compound; symmetry; method; remark; result
cubic ScCu4Cd; F-43m, No. 216; r2SCAN; -; "unit cell volume 341.8 Å³; number of atoms in the cell 24; volume per atom 14.24 Å³"
rhombohedral Sc2LuAlO6; R3, No. 146; MACE-MPA-0 (machine-learned potential); -; conventional cell volume (hexagonal axes, Z = 3) 345.4 Å³
orthorhombic SrAlZn2Ga; Imm2, No. 44; r2SCAN+SOC; -; "volume of the unit cell 202.3 Å³; number of atoms in the cell 10; volume per atom 20.23 Å³"
orthorhombic Cd3SnS2Se2; Cmmm, No. 65; HSE06; -; "cell volume V 363.0 Å³; number of formula units Z 2"
orthorhombic NaLi5H4At2; C222, No. 21; OFR2; -; "volume of the conventional unit cell 367.8 Å³; number of formula units Z 2; volume per atom 15.32 Å³"
La2IrSi2; Cc; PBE; -; unit cell volume (Z = 4) 443.8 Å³
monoclinic RuNiGeSi; P2_1, No. 4; PBEsol; -; "unit cell volume 101.1 Å³; number of formula units Z 2"
rhombohedral LaNiCuZn; R3m, No. 160; BEEF-vdW; -; "volume of the unit cell (hexagonal axes) 232.5 Å³; number of atoms in the cell 12"
cubic Fe2IrGa; Fm-3m, No. 225; PBEsol; -; "unit cell volume 201.4 Å³; number of atoms in the cell 16"
orthorhombic Tl2TiO5; Pnma, No. 62; r2SCANh; -; cell volume (32 atoms) 406.1 Å³
hexagonal Mg3Pt3Au2B; P-62m, No. 189; r2SCAN; -; "volume of the unit cell 136.9 Å³; number of atoms in the cell 9"
VW3B8; P6/mmm; r2SCAN; -; unit-cell volume (12 atoms) 102.1 Å³
monoclinic MgSc2Te4; C2/m, No. 12; r2SCAN+rVV10; -; cell volume V (Z = 2) 403.5 Å³
triclinic Ba4AsP11; P1, No. 1; r2SCAN+D4+SOC; -; "unit cell volume 405.4 Å³; number of atoms in the cell 16"
cubic K3Sb; Fm-3m; r2SCAN; -; cell volume (16 atoms) 605.2 Å³
tetragonal NbPd2; I4/mmm, No. 139; vdW-DF; -; unit cell volume (6 atoms) 100.9 Å³
trigonal In6SbP3As2; P3m1, No. 156; PBE; -; volume of the unit cell (12 atoms) 348.9 Å³
SnB2VO6; R-3; PBEsol; -; cell volume (hexagonal axes, 30 atoms) 320.7 Å³
cubic NaCuO2; Fd-3m, No. 227; r2SCAN; -; "unit cell volume 634.9 Å³; number of atoms in the cell 64"
trigonal Mo4SSe7; P3m1, No. 156; GFN1-xTB (tight binding); doubtful: it relaxed to a cell whose proportions differ from the given one's by over 8%; "unit cell volume 239.5 Å³; number of formula units Z 1; volume per atom 19.96 Å³"
La3TiO; Pm-3m; r2SCAN+rVV10; -; "volume of the unit cell 129.2 Å³; number of formula units Z 1; volume per atom 25.84 Å³"
scheelite-type BaWO4; I4_1/a, No. 88; PET-MAD-S 1.6 (machine-learned potential); -; "unit-cell volume 403.6 Å³; number of formula units Z 4"
monoclinic Ti2CuAl3; Pm, No. 6; HSE06; -; "volume of the conventional unit cell (6 atoms) 92.59 Å³; volume per atom 15.43 Å³"
galena (PbS); Fm-3m, No. 225; PBE; -; "unit cell volume 216.3 Å³; number of formula units Z 4"
cubic LiSrZrAu; F-43m, No. 216; PET-MAD-S 1.6 (machine-learned potential); -; "unit cell volume 365.5 Å³; number of atoms in the cell 16"
tetragonal Nb8Mn; I4/mmm, No. 139; HSE06; -; unit cell volume (18 atoms) 306.2 Å³
3R-WSe2; -; optB88-vdW; -; "unit cell volume (hexagonal axes, Z = 3) 192.1 Å³; volume per atom 21.34 Å³"
tetragonal Cs2ScI5; P4/mmm, No. 123; LAK; -; unit cell volume (8 atoms) 407.1 Å³
tetragonal Y2CoPtC; P4/mmm, No. 123; optB88-vdW; -; "cell volume 87.97 Å³; number of formula units Z 1; volume per atom 17.59 Å³"
triclinic Ni6Pt2Sb; P-1, No. 2; r2SCAN; -; unit cell volume (Z = 1) 113.8 Å³
triclinic PbV2P4O14; P-1, No. 2; SevenNet-l3i5 (machine-learned potential); -; cell volume V (21 atoms) 274.5 Å³
trigonal Lu2O2S; P-3m1, No. 164; r2SCAN; -; "volume of the conventional unit cell 77.50 Å³; number of atoms in the cell 5; volume per atom 15.50 Å³"